{"formula": "Ti2Ta3C3N2", "sg": "R3m", "xc": "DFT-r2SCAN", "unit cell volume (hexagonal axes) [Å³]": 315.6, "number of formula units Z": 3, "volume per atom [Å³]": 10.52}
{"formula": "HfLa₂Te₅", "sg": "C2/m", "xc": "r2SCAN+rVV10", "volume of the conventional unit cell (16 atoms) [Å³]": 507.7}
{"formula": "CrMg₂O₆Ru", "sg": "R3", "xc": "r2SCAN+U", "cell volume (hexagonal axes, 30 atoms) [Å³]": 305.1}
{"formula": "TeTh₃", "sg": "Cmcm", "xc": "DFT-r2SCAN", "unit cell volume [Å³]": 500.0, "number of formula units Z": 4, "volume per atom [Å³]": 31.25}
{"formula": "MgO₆Sn₂Sr", "sg": "R3", "xc": "MACE-MPA-0 (machine-learned potential)", "conventional cell volume (hexagonal axes, 30 atoms) [Å³]": 394.7}
{"formula": "SrAlO2F", "sg": "P1", "xc": "DFT-r2SCAN", "unit cell volume [Å³]": 1157, "number of atoms in the cell": 80}
{"formula": "B4P3As", "sg": "R3m", "xc": "DFT-r2SCAN", "unit cell volume (hexagonal axes) [Å³]": 291.9, "number of atoms in the cell": 24}
{"formula": "CrHfN₂", "sg": "P4/mmm", "xc": "SevenNet-l3i5 (machine-learned potential)", "unit cell volume [Å³]": 42.34, "number of formula units Z": 1, "volume per atom [Å³]": 10.59}
{"formula": "HfU₂", "sg": "P6/mmm", "xc": "DFT-r2SCAN", "unit cell volume (Z = 1) [Å³]": 61.92}
{"formula": "KCr2O4", "sg": "P21/m", "xc": "r2SCAN+rVV10", "unit-cell volume [Å³]": 182.4, "number of formula units Z": 2}
{"formula": "FeRhSn₂Sr₂", "sg": "P4̄m2", "xc": "SevenNet-0 (machine-learned potential)", "remark": "not the ground state", "volume of the conventional unit cell (Z = 1) [Å³]": 155.7, "volume per atom [Å³]": 25.95}
{"formula": "AlCo₄GaLa₄", "sg": "C2", "xc": "PET-OMat-S (machine-learned potential)", "unit cell volume [Å³]": 409.5, "number of formula units Z": 2}
{"formula": "Sc4Sb3Se", "sg": "Pm-3m", "xc": "BEEF-vdW", "volume of the conventional unit cell (Z = 1) [Å³]": 197.3}
{"formula": "O₆Sc₂SrTi", "sg": "P3̄m1", "xc": "DFT-r2SCAN", "cell volume (Z = 1) [Å³]": 129.8, "volume per atom [Å³]": 12.98}
{"formula": "AlC₃V₄ MAX phase", "sg": "P6₃/mmc", "xc": "DFT-r2SCAN", "unit-cell volume (16 atoms) [Å³]": 166.2}
{"formula": "Ba₂HfO₄", "sg": "I4/mmm", "xc": "vdW-DF", "unit cell volume [Å³]": 247.2, "number of atoms in the cell": 14}